DFT results

We ran the RPA on formation and cohesion (on r2SCAN's orbitals) on ZrTi2Ni [Cmcm] (remark: from hcp Zr and hcp Ti) and found that its RPA-calculated E_form is -0.18 eV atom⁻¹.
When TcYO4Br [C2/m, No. 12] is calculated with r²SCAN, the Tc–O nearest-neighbor distance is 1.72 angstrom, the Y–O nearest-neighbor distance is 2.28 angstrom and the Y–Br nearest-neighbor distance is 2.87 angstrom.
When the lanthanum manganese copper germanide La2Mn3CuGe4 [P-4m2, No. 115] is calculated with r²SCAN, the shear modulus is 55 GPa and the Young modulus is 136 GPa.
When the (112) facet of sodium iridium oxide Na4IrO5 [I4, No. 79] is calculated with r²SCAN (remark: may be polar), the surface energy per unit area is 0.68 J/m².
We ran GGA-PBEsol on the Fe-Co-Mn compound FeCo4Mn [P6/mmm, No. 191] (uniaxial strain ε = -2.4% along [0001]) (remark: doubtful) and found that its wavenumber of the lowest-lying optical phonon at the Brillouin zone centre (negative if imaginary) is 88.98 cm-1.
When the Co-Ni-Sn compound Co3Ni5Sn4 [P3m1, No. 156] is calculated with r²SCAN, the formation energy is 0.01 eV atom⁻¹.
When CuCo3S8 [R-3] is calculated with r²SCAN, the product of resistivity and electron mean free path along the least favourable axis is 41.3 ×10⁻¹⁶ Ω m² and the charge-current spin polarization P_j is 99 %.
When Mn2(PO4)F [C2/c] is calculated with r2SCAN+U, the elastic stiffness constant C44 is 45.9 GPa, the elastic stiffness constant C55 is 45.7 GPa, the elastic stiffness constant C66 is 35.1 GPa, the elastic stiffness constant C15 is -7.6 GPa, the elastic stiffness constant C25 is -9.1 GPa and the elastic stiffness constant C35 is 8.5 GPa.
When VTiCSi [P-3m1, No. 164] is calculated with PET-OMAD-S (machine-learned potential), the modulus of rigidity (Hill average) is 125.1 GPa, the E_Hill is 305.2 GPa, the single-crystal elastic constant C11 is 307.6 GPa, the single-crystal elastic constant C12 is 102.3 GPa, the single-crystal elastic constant C13 is 120.7 GPa and the single-crystal elastic constant C33 is 335.7 GPa.
We ran r²SCAN on the gold titanium nitride AuTi3N2 [P6_3/mmc, No. 194] and found that its total DOS at the Fermi energy calculated with SOC is 0.62 per eV per atom.
When the Co-Pt compound Co4Pt5 [I4/mmm, No. 139] is calculated with GGA-PBEsol, the spin-resolved plasma frequency (majority channel) is 4.5 eV, the majority-spin DOS at E_F is 0.21 per eV per atom, the λ (majority spin) is 0.16, the λ_tr (majority spin) is 0.15, the plasma frequency of the minority-spin carriers is 2.6 eV and the minority-spin density of states at the Fermi level is 0.71 per eV per atom.
We ran r2SCAN with HSE06 band edges on Ge incorporated on the As sublattice (Ge_As) in sinnerite (Cu6As4S9) (Wyckoff position 1a at (0.26, 0.75, 1.0), chemical potentials most favourable to the defect) and found that its E_form at the VBM (q = 0) is 0.74 eV and its E_form at the VBM (q = -1) is 0.78 eV.